First-principles data

crystal; symmetry; functional; remark; real refractive index (193 nm)
Pd12AuPb3; P4/mmm; r2SCAN; doubtful: two programs disagree under PBEsol; 1.206